DFT results

crystal  space group  functional  result
OScZr3  Pm-3m  DFT-r2SCAN  mean Bader basin volume (Sc) 13.2 Å³; mean Bader basin volume (Zr) 23.5 Å³; mean Bader basin volume (O) 10.5 Å³
Y2Co17  R-3m  DFT-r2SCAN  mean Bader basin volume (Y) 14.0 Å³; mean Bader basin volume (Co) 12.4 Å³
Cs2O3Os  P63/mmc  r²SCAN+rVV10  mean Bader basin volume (Cs) 38.5 Å³; mean Bader basin volume (Os) 29.1 Å³; mean Bader basin volume (O) 19.0 Å³
Ca2RhSn2  C2/m  DFT-r2SCAN  mean Bader basin volume (Ca) 15.2 Å³; mean Bader basin volume (Rh) 27.7 Å³; mean Bader basin volume (Sn) 34.6 Å³
F14O10Re4Xe3  P-1  r²SCAN+rVV10  mean Bader basin volume (Re) 8.9 Å³; mean Bader basin volume (Xe) 30.5 Å³; mean Bader basin volume (O) 16.0 Å³; mean Bader basin volume (F) 14.5 Å³
CoNbNi  Cmcm  DFT-r2SCAN  mean Bader basin volume (Nb) 13.3 Å³; mean Bader basin volume (Co) 13.1 Å³; mean Bader basin volume (Ni) 12.7 Å³
As3Rh4Sr  P4/mmm  DFT-r2SCAN  mean Bader basin volume (Sr) 18.7 Å³; mean Bader basin volume (Rh) 17.5 Å³; mean Bader basin volume (As) 18.8 Å³
LaP2RhRu  I-4m2  DFT-r2SCAN  mean Bader basin volume (La) 21.9 Å³; mean Bader basin volume (Ru) 16.1 Å³; mean Bader basin volume (Rh) 16.2 Å³; mean Bader basin volume (P) 17.6 Å³
CaGe6Mn6  Immm  DFT-r2SCAN  mean Bader basin volume (Ca) 12.5 Å³; mean Bader basin volume (Mn) 12.5 Å³; mean Bader basin volume (Ge) 19.7 Å³
CaMnNiP2  I-4m2  DFT-r2SCAN  mean Bader basin volume (Ca) 12.5 Å³; mean Bader basin volume (Mn) 11.5 Å³; mean Bader basin volume (Ni) 12.9 Å³; mean Bader basin volume (P) 19.7 Å³
Ba3Ni  Cmcm  r²SCAN+rVV10  mean Bader basin volume (Ba) 44.4 Å³; mean Bader basin volume (Ni) 38.2 Å³
GdCrSO6  P-31c  r²SCAN+U  mean Bader basin volume (Gd) 14.7 Å³; mean Bader basin volume (Cr) 7.8 Å³; mean Bader basin volume (S) 3.8 Å³; mean Bader basin volume (O) 12.1 Å³
Cl7InK2Sn2  Imm2  r²SCAN+rVV10  mean Bader basin volume (K) 21.6 Å³; mean Bader basin volume (In) 36.2 Å³; mean Bader basin volume (Sn) 23.9 Å³; mean Bader basin volume (Cl) 35.6 Å³
MnO6SbZn2  P1  r²SCAN+U  mean Bader basin volume (Zn) 9.3 Å³; mean Bader basin volume (Mn) 8.1 Å³; mean Bader basin volume (Sb) 8.9 Å³; mean Bader basin volume (O) 11.9 Å³
AgF4Y  Pnma  DFT-r2SCAN  mean Bader basin volume (Ag) 18.1 Å³; mean Bader basin volume (Y) 11.5 Å³; mean Bader basin volume (F) 12.1 Å³
CaMg6Y3  P21/m  DFT-r2SCAN  mean Bader basin volume (Ca) 17.2 Å³; mean Bader basin volume (Y) 24.3 Å³; mean Bader basin volume (Mg) 30.4 Å³
La2MgSn8  P4/mmm  DFT-r2SCAN  mean Bader basin volume (La) 23.1 Å³; mean Bader basin volume (Mg) 7.0 Å³; mean Bader basin volume (Sn) 31.5 Å³
Pt4ScZn3  I4/mmm  DFT-r2SCAN  mean Bader basin volume (Sc) 9.2 Å³; mean Bader basin volume (Pt) 19.4 Å³; mean Bader basin volume (Zn) 10.7 Å³
Au3Zn5  Cmmm  DFT-r2SCAN  mean Bader basin volume (Au) 20.3 Å³; mean Bader basin volume (Zn) 12.3 Å³
C26H39Cl2DyN2O4  C2  r²SCAN+rVV10  mean Bader basin volume (N) 13.4 Å³; mean Bader basin volume (H) 6.6 Å³; mean Bader basin volume (Dy) 14.4 Å³; mean Bader basin volume (C) 8.7 Å³; mean Bader basin volume (O) 13.6 Å³; mean Bader basin volume (Cl) 35.6 Å³
NiO2Sb  R-3m  r²SCAN+U  mean Bader basin volume (Ni) 8.8 Å³; mean Bader basin volume (Sb) 19.4 Å³; mean Bader basin volume (O) 11.8 Å³
AuLa2Si3Zn4  P-4m2  DFT-r2SCAN  mean Bader basin volume (La) 21.9 Å³; mean Bader basin volume (Au) 23.5 Å³; mean Bader basin volume (Zn) 14.9 Å³; mean Bader basin volume (Si) 20.9 Å³
Cu2Gd2O2SSe  P4mm  DFT-r2SCAN  mean Bader basin volume (Gd) 15.3 Å³; mean Bader basin volume (Cu) 12.8 Å³; mean Bader basin volume (O) 12.2 Å³; mean Bader basin volume (Se) 26.1 Å³; mean Bader basin volume (S) 22.0 Å³
AuHoIn  P-62m  DFT-r2SCAN  mean Bader basin volume (Ho) 16.8 Å³; mean Bader basin volume (Au) 27.9 Å³; mean Bader basin volume (In) 22.4 Å³
F4MoO3Pb2  Cc  DFT-r2SCAN  mean Bader basin volume (Pb) 20.6 Å³; mean Bader basin volume (Mo) 8.8 Å³; mean Bader basin volume (O) 13.9 Å³; mean Bader basin volume (F) 13.5 Å³
Ag2Br6Cr  P-1  r²SCAN+U+rVV10  mean Bader basin volume (Ag) 18.8 Å³; mean Bader basin volume (Cr) 10.1 Å³; mean Bader basin volume (Br) 31.9 Å³
YPtZn2  Cmcm  DFT-r2SCAN  mean Bader basin volume (Y) 15.3 Å³; mean Bader basin volume (Pt) 25.1 Å³; mean Bader basin volume (Zn) 16.1 Å³
Au3Ba2PdSb4  P-4m2  r²SCAN+rVV10  mean Bader basin volume (Ba) 26.6 Å³; mean Bader basin volume (Pd) 22.4 Å³; mean Bader basin volume (Au) 26.0 Å³; mean Bader basin volume (Sb) 26.1 Å³
Ba8PdRh3  R-3m  r²SCAN+rVV10  mean Bader basin volume (Ba) 41.7 Å³; mean Bader basin volume (Rh) 40.7 Å³; mean Bader basin volume (Pd) 41.9 Å³
Tb5Tl3  I4/mcm  DFT-r2SCAN  mean Bader basin volume (Tb) 22.0 Å³; mean Bader basin volume (Tl) 39.5 Å³
Ni7Si4Y3  C2/m  DFT-r2SCAN  mean Bader basin volume (Y) 13.7 Å³; mean Bader basin volume (Ni) 14.3 Å³; mean Bader basin volume (Si) 15.6 Å³
MoS3TeW  P3m1  r²SCAN+rVV10  mean Bader basin volume (W) 13.2 Å³; mean Bader basin volume (Mo) 13.8 Å³; mean Bader basin volume (Te) 26.5 Å³; mean Bader basin volume (S) 21.7 Å³